According to r2SCAN, ordered Ta<sub>0.5</sub>Nb<sub>0.5</sub>N [No. 123] has a cell volume of 42.70 Å³ and a number of atoms in the cell of 4.

At the r2SCAN level, Mg<sub>2</sub>Pd [No. 140] shows a unit cell volume (12 atoms) of 225.6 Å³ and a volume per atom of 18.80 Å³.

At the r2SCAN level, Ti2RuO6 [P21/c] shows a unit-cell volume of 751.7 Å³ and a number of atoms in the cell of 72.

At the PBE+D3(BJ) level, InTeI [P21/c] shows a volume of the conventional unit cell (12 atoms) of 422.5 Å³ and a volume per atom of 35.21 Å³.